Simulation summary

| compound | symmetry | case | functional | remark | result | lab value |
|---|---|---|---|---|---|---|
| HfNb5C6 (hafnium niobium carbide) | C2/m | - | r²SCAN | - | bulk modulus 301 GPa | - |
| Au4Ga3Sb | I4/mmm | - | GGA-PBEsol | - | enthalpy of formation -0.09 eV per atom | - |
| intermetallic LaNiRu | Imma | - | r²SCAN | - | ρλ along the worst axis 28.2 ×10⁻¹⁶ Ω m²; degree of transport spin polarisation -1 % | - |
| Zr2Nb4Mo2Si3Ge | C2 | - | GGA-PBEsol | - | average volume per atom 16.3 A^3/atom | - |
| PbAuO2 (lead gold oxide) | P-1 | - | r²SCAN | - | Pb-site Vzz -43.4 ×10²¹ V/m²; electric field gradient asymmetry η at the lead nucleus 0.20 | - |
| intermetallic TaNb5Ru2 | I4/mmm | - | r²SCAN | - | shear modulus of elasticity 84.6 GPa; Young's modulus E 225 GPa; Poisson's coefficient ν 0.33; density 10.5 g/cc; inverse volume compressibility 219 GPa; universal anisotropic index 0.58 | - |
| Li8Sb (lithium antimonide) | P-3m1 | - | r²SCAN | - | calculated E_gap 0.00 eV | - |
| Rb3Cd2SnF9 (rubidium cadmium tin fluoride) | P-3m1 | - | r2SCAN + SOC | - | valence-band spin splitting 0.00 meV; coefficient α of the SOC-induced valence-band spin splitting 0.00 eV Å; spin splitting of the conduction band 0.00 meV; spin-splitting coefficient αCB 0.00 eV Å | - |
| lithium iron dioxide (LiFeO2) | Pna21 | - | r2SCAN+U shifted to the HSE06 gap | - | long-wavelength refractive index 1.92; high-frequency dielectric constant 3.69; index of refraction n for 589 nm light 1.98; Δn(λ → ∞) 0.056; birefringence at 589 nm 0.065; Vd 22 | LiFeO2 (phase not stated): refractive index = 2.14 (at 589 nm) |
| FeSiO3 | C2/c | - | r2SCAN+U | - | maximum sphere-projected spin moment 3.51 Bohr magnetons | - |
| La3ZrO (lanthanum zirconium oxide) | Pm-3m | - | r2SCAN+rVV10 | - | elastic tensor component C11 99.7 GPa; elastic tensor component C12 49.2 GPa; elastic tensor component C44 34.5 GPa | - |
| La2AgO4 (lanthanum silver oxide) | I4/mmm | - | r²SCAN | - | bulk modulus 130 GPa | - |
| SiCl3 | R-3 | at 6 GPa | LDA | - | lowest q = 0 optical phonon frequency ν_opt (minus sign if imaginary) 68.48 cm^-1 | - |
| MgNi4O8 | R-3m | temperature: 300, mass of: Mg, mass: 87.6 | Boltzmann equation in r2SCAN+U, with Mg's mass set to 87.6 | without scattering by spins | r2SCAN+U phonon thermal conductivity in the b direction at 300 K from the Boltzmann transport equation with one element's atomic mass changed 27.81 W/(m K); c-axis lattice thermal conductivity at 300 K from the Boltzmann transport equation in r2SCAN+U with the atomic mass of one element modified 8.50 W/(m K) | - |
| HfTiSe2Te2 | P-3m1 | neutral Se-on-Te antisite, 54-atom cell, from the pure elements | PET-OMat-S (machine-learned potential) | doubtful: it includes the strain energy of another functional's geometry | formation enthalpy -0.88 eV | - |
| amorphous Si42C34N24 at 2.856 g/cm³ | - | - | r²SCAN | a learned potential made the glass | static dielectric constant 10.887 | - |
| SmCrS3 (samarium chromium sulfide) | Pnma | - | r²SCAN | 4f moments left out | maximum local moment m_max 2.70 Bohr magnetons; μ0M 0.00 T; energy of the lowest non-ferromagnetic order relative to the ferromagnetic state -20 meV per magnetic atom | - |
| CsAgSnF6 (cesium silver tin fluoride) | P312 | - | r2SCAN shifted to the HSE06 gap | - | energy at which direct absorption first reaches 1 per micrometre 5.76 eV; calculated blueshift of the absorption onset from the bandgap 1.12 eV; energy at which direct absorption first reaches 10 per micrometre 8.07 eV; α_dir(589 nm) 0.00 per μm; limiting efficiency of a 0.5-micrometre-thick solar cell based on the direct absorption spectrum 0.0 % | - |
| Sr2PtHfO6 (strontium platinum hafnium oxide) | C2/m | electrons | r2SCAN + SOC | - | thermopower at 600 K for a doping level of 1e+18 cm⁻³ -686 μV K⁻¹; thermopower at 600 K for a doping level of 1e+19 cm⁻³ -488 μV K⁻¹; thermopower at 600 K for a doping level of 1e+20 cm⁻³ -292 μV K⁻¹; thermopower at 600 K for a doping level of 1e+21 cm⁻³ -116 μV K⁻¹ | - |
| Tl5Fe8Te10 (thallium iron telluride) | I4/m | - | r²SCAN | - | average volume per atom 27.8 A^3/atom | - |
| intermetallic NbCoNi4 | F-43m | - | r²SCAN | - | imaginary part of the dielectric constant due to interband transitions at 3 eV 21; imaginary part of the dielectric constant due to interband transitions at 5 eV 8.4 | - |
| MoRh2B4 (molybdenum rhodium boride) | Immm | - | r²SCAN | - | molybdenum 4d density of states at the Fermi energy per eV per molybdenum atom 0.59; rhodium 4d density of states at the Fermi energy per eV per rhodium atom 0.34; boron 2p density of states at the Fermi energy per eV per boron atom 0.098 | - |
| Rb2TlAsF6 | R3 | - | r²SCAN | - | energy above the hull (EAH) 59 meV atom⁻¹; energy of cohesion 3.64 eV per atom; density 4.73 g/cc; formation energy E_f calculated with spin–orbit coupling (SOC) -2.450 eV per atom | - |
| FeCl2·2H2O | C2/m | - | HSE | - | max. abs. magnetic moment per Fe atom (within atomic spheres) 3.44 Bohr magnetons | - |
| BeSe(100) (F-43m) grown on Ca4P2O(001) (I4/mmm) | - | - | r2SCAN+rVV10 with HSE06 band edges | - | valence band step from Ca4P2O to BeSe -0.160 eV; conduction band step from Ca4P2O to BeSe 1.14 eV | - |
| BaSrFe4O8 (barium strontium iron oxide) | P-31m | start: r²SCAN | spin-polarised G0W0 from r2SCAN (with PBEsol+U's spin-orbit coupling added) | - | QP gap Eg (G0W0/r2SCAN, with spin-orbit interaction) 4.21 eV; CBM exchange splitting Δex (G₀W₀/r²SCAN + SOC) 0.00 eV; energy of the lowest unoccupied d level above the conduction band minimum (G0W0 on r2SCAN, with SOC) 0.00 eV | - |
| La8Rh5Ir | I-4 | - | r²SCAN | - | ρλ along the worst axis 27.8 ×10⁻¹⁶ Ω m² | - |
| Li3Ta2NbCo3Al3 | Imm2 | - | PET-OMat-S+D3(BJ) (machine-learned potential) | - | polycrystalline shear wave velocity 3.589 km/s; Debye temperature from elastic wave velocities 507.7 K | - |
| intermetallic CuAl | P-6m2 | - | r²SCAN | - | unscreened intraband plasma energy 6.16 eV; lowest unscreened intraband plasma energy over electric-field directions 6.10 eV; lowest plasmon excitation energy 15.91 eV; plasmonic quality factor −ε1/ε2 at 633 nm 0.29; fraction of incident sunlight absorbed by an opaque specimen 30 %; T_vis of a 10 nm film 12 % | - |
| Ti4MoTe4 (titanium molybdenum telluride) | I4/m | - | r²SCAN | - | density 6.40 g/cc | - |
| pseudo-hollandite RbCr5Se8 | - | - | r²SCAN | - | rms displacement of Rb along the a axis at 298 K 0.255 Å; rms displacement of Rb along the b axis at 298 K 0.138 Å; Rb c-axis RMS displacement at 298 K 0.188 Å; rms displacement of Cr along the a axis at 298 K 0.084 Å; rms displacement of Cr along the b axis at 298 K 0.079 Å; Cr c-axis RMS displacement at 298 K 0.085 Å | - |
| C8H20Cl4N2Pb | P21/c | self-trapped hole | r2SCAN+rVV10 | By its imaginary polar vibration the perfect crystal would distort at 0 K, and these numbers are for the undistorted form | self-trapping energy 0.29 eV; trap level above the valence band edge 1.09 eV; lattice deformation energy 0.80 eV | - |